monoclinic YTaO4 (001)/orthorhombic AlGaN2 (100) [wurtzite (11-20)] junction by r2SCAN+rVV10 with HSE06 band edges → barrier height for holes going from the film to the substrate -1.28 eV, barrier height for electrons going from the substrate to the film -0.0348 eV
orthorhombic SrHfO3 (010)/rhombohedral CuGaO2 (01-12) junction by r2SCAN+rVV10 with HSE06 band edges → barrier height for holes going from the film to the substrate -2.34 eV, barrier height for electrons going from the substrate to the film 0.96 eV
orthorhombic ZrO2 (110)/monoclinic MgWO4 (110) junction by r2SCAN+rVV10 with HSE06 band edges → barrier height for holes going from the film to the substrate 0.483 eV, barrier height for electrons going from the substrate to the film 1.17 eV
orthorhombic SiB3 (010)/cubic Cu2O (110) junction by r2SCAN+rVV10 with HSE06 band edges → barrier height for holes going from the film to the substrate -0.0388 eV, barrier height for electrons going from the substrate to the film 0.198 eV
monoclinic GdTaO4 (010)/cubic Si (110) junction, coincidence cell 2 by r2SCAN+rVV10 with HSE06 band edges (remark: 4f levels left out) → barrier height for holes going from the film to the substrate -4.35 eV, barrier height for electrons going from the substrate to the film 0.134 eV
monoclinic YTaO4 (001)/monoclinic HfZrO4 (10-2) [ferroelectric hafnia (210)] junction by r2SCAN+rVV10 with HSE06 band edges → barrier height for holes going from the film to the substrate -0.47 eV, barrier height for electrons going from the substrate to the film -0.55 eV
orthorhombic CaNb2O6 (100)/cubic BeTe (110) junction by r2SCAN+rVV10 with HSE06 band edges → barrier height for holes going from the film to the substrate -0.48 eV, barrier height for electrons going from the substrate to the film 2.42 eV
rhombohedral InSe (0001)/tetragonal ZrO2 (101) junction by r2SCAN+rVV10 with HSE06 band edges → barrier height for holes going from the film to the substrate 2.53 eV, barrier height for electrons going from the substrate to the film -2.04 eV
P-3m1 TiS2(0001) on R3m Ga3PO7(11-20) by r2SCAN+rVV10 with HSE06 band edges → barrier height for holes going from the film to the substrate 1.35 eV, barrier height for electrons going from the substrate to the film -3.51 eV
Fm-3m CaF2(110) on Pm-3m CsBr(110) by r2SCAN+rVV10 with HSE06 band edges → barrier height for holes going from the film to the substrate -2.52 eV, barrier height for electrons going from the substrate to the film 1.41 eV
cubic LaAlO3 (110)/cubic AgBr (100) junction by r2SCAN+rVV10 with HSE06 band edges → barrier height for holes going from the film to the substrate -1.69 eV, barrier height for electrons going from the substrate to the film 1.23 eV
rhombohedral CaCN2 (11-20)/orthorhombic Cu2CdSiS4 (010) junction by r2SCAN+rVV10 with HSE06 band edges → barrier height for holes going from the film to the substrate -0.450 eV, barrier height for electrons going from the substrate to the film 2.05 eV
hexagonal MnTe (10-12)/rhombohedral AlF3 (0001) junction by r2SCAN+rVV10 with HSE06 band edges → barrier height for holes going from the film to the substrate 7.80 eV, barrier height for electrons going from the substrate to the film -1.88 eV
cubic SrTiO3 (110)/cubic Cu3VSe4 (110) junction, coincidence cell 2 by r2SCAN+rVV10 with HSE06 band edges → barrier height for holes going from the film to the substrate -2.25 eV, barrier height for electrons going from the substrate to the film -0.616 eV
F-43m ZnS(110) on F-43m SiGe(110), fit 2 by r2SCAN+rVV10 (remark: this method missed its lab check) → barrier height for holes going from the film to the substrate -1.85 eV
rhombohedral Ba3W2O9 (11-20)/cubic SrS (100) junction by r2SCAN+rVV10 with HSE06 band edges → barrier height for holes going from the film to the substrate -1.51 eV, barrier height for electrons going from the substrate to the film -0.01 eV
trigonal MgBr2 (0001)/hexagonal WS2 (0001) junction, coincidence cell 2 by r2SCAN+rVV10 with HSE06 band edges → barrier height for holes going from the film to the substrate -2.40 eV, barrier height for electrons going from the substrate to the film 1.55 eV
cubic ZnSe (110)/cubic CuBr (110) junction by HSE (remark: not checked against measurements) → barrier height for holes going from the film to the substrate -0.50 eV, barrier height for electrons going from the substrate to the film -0.33 eV
tetragonal AlInAs2 (100) [zincblende (110)]/cubic CdS (110) junction by r2SCAN+rVV10 (remark: not checked against measurements) → barrier height for holes going from the film to the substrate 1.24 eV, barrier height for electrons going from the substrate to the film 0.85 eV
monoclinic ScTaO4 (010)/rhombohedral AlF3 (01-12) junction by r2SCAN+rVV10 with HSE06 band edges → barrier height for holes going from the film to the substrate 2.33 eV, barrier height for electrons going from the substrate to the film -2.62 eV
cubic Rb2Se (110)/orthorhombic Bi2S3 (100) junction by r2SCAN+rVV10 with HSE06 band edges → barrier height for holes going from the film to the substrate 0.80 eV
cubic InP (110)/orthorhombic Ca2SnO4 (010) junction by r2SCAN+rVV10 with HSE06 band edges → barrier height for holes going from the film to the substrate 2.09 eV, barrier height for electrons going from the substrate to the film -1.00 eV
I-42m Cu2ZnSiTe4(001) on P-4m2 AlGaAs2(100) [zincblende (110)] by r2SCAN+rVV10 with HSE06 band edges → barrier height for holes going from the film to the substrate 0.79 eV, barrier height for electrons going from the substrate to the film -0.08 eV
tetragonal Si3Ge (112) [diamond structure (110)]/tetragonal Ga2AsP (112) [zincblende (110)] junction by r2SCAN+rVV10 with dielectric-dependent hybrid r2SCAN band edges (remark: not checked against measurements) → barrier height for holes going from the film to the substrate 0.35 eV, barrier height for electrons going from the substrate to the film -0.70 eV